* Mg2Pd4Zn3 (space group C2/m): DFT (r2SCAN) reflectivity at 450 nm 51 %, reflectivity at 550 nm 68 %, reflectivity at 633 nm 74 %, reflectivity at 650 nm 75 %
* Sc6SiS4 (space group Cmcm): DFT (r2SCAN) reflectivity at 450 nm 38 %, reflectivity at 550 nm 37 %, reflectivity at 633 nm 52 %, reflectivity at 650 nm 54 %
* Ni3PtO6 (space group P21/c): r2SCAN+U theoretical bandgap energy 0.00 eV
* SrSiO3 (space group R-3): WC theoretical direct gap Eg,dir 5.391 eV
* Bi2MnCl8 (space group C2/m): r2SCAN+U+rVV10 absolute local spin moment on Mn including SOC 4.48 μB, total spin magnetic moment with spin-orbit coupling 5.00 μB per formula unit
* Na2Ca3I8 (space group C2/m): hybrid DFT (HSE06) ε∞ 3.10, lowest zone-center optical phonon frequency 30 cm^-1, maximum phonon frequency ω_max at Γ (with NAC) 217 cm^-1
* Nb2VO6 (space group P42/mnm): r2SCAN+U shifted to the HSE06 gap n⊥c (λ = 589 nm) 1.91, nc(589 nm) 2.50
* Ca3Au4In (space group R-3m): DFT (r2SCAN) real part of the dielectric function at 633 nm -14, imaginary permittivity ε″ at 633 nm 14
* V3OF11 (space group Pc): r2SCAN+U+rVV10 average net Bader charge per V atom 2.46 e, average net Bader charge per O atom -0.79 e, average net Bader charge per F atom -0.60 e
* Cl (space group Pbca), at 4 GPa: HSE06+D3 longest Cl bond length in the first coordination shell 1.964 angstrom, volume strain εV -29.35 %
* NiRh2Ti3 (space group P-3m1): DFT-PBEsol formation energy -0.61 eV atom⁻¹
* hexagonal La2O3 (space group P-3m1), Al on La's site next to N on O's site: PBE0 (remark: Al_La–N_O(+5) may not be converged) E(5+/4+) - E_VBM 1.74 eV
* HfZrO4 (space group Pc), Ga on Hf's site next to Y on Hf's site, an ordered alloy: PBE0 (remark: the host may rearrange around Ga_Hf–Y_Hf(+1); the host may rearrange around Ga_Hf(+1)) pair binding energy (energy cost of separating the pair) for (Ga(Hf)–Y(Hf))^+ from Ga(Hf)^+ + Y(Hf)^0 0.94 eV
* AgFeO2 (space group P63/mmc), spins 90° spiral: DFT-PBEsol largest atomic spin magnetic moment 1.074 μB, energy relative to the FM-initialized state 8.925 meV per Fe atom
* WS2 (space group P-6m2), fluorine-on-sulfur substitution (FS), site 2h at 1/3 2/3 0.08: r2SCAN+rVV10 with HSE06 band edges 0–0 transition energy for electron capture starting from charge state +1 0.93 eV, E_rel (e⁻ capture at q = +1) 0.39 eV, mean phonon energy of the q → q − 1 electron-capture transition with q = +1 24 meV, S (Huang–Rhys, lower bound) for e⁻ capture at q = +1 15.9, classical activation energy for non-radiative electron capture by a centre of charge +1 0.19 eV, photoluminescence peak energy for radiative recombination of a conduction-band electron with the defect in charge state +1 0.54 eV
* Tl2DyBiS4 (space group P2/m): r2SCAN+rVV10 VB1–VB2 splitting 1.05 eV